Compound & Space group & Theory & Result \\
\hline
Heusler ScNi$_2$In & - & LDA & cell volume V 228.8 Å³; number of formula units Z 4 \\
Y$_2$Mn$_2$O$_5$ & Pnma & HSE06 & cell volume V (Z = 4) 499.7 Å³; volume per atom 13.88 Å³ \\
Ca$_3$Ag$_3$Zn$_2$ & Cmcm & r2SCAN & cell volume V (Z = 4) 744.0 Å³ \\
LaZn$_2$Ga$_2$ & Fmmm & PBEsol & cell volume V (Z = 4) 379.7 Å³ \\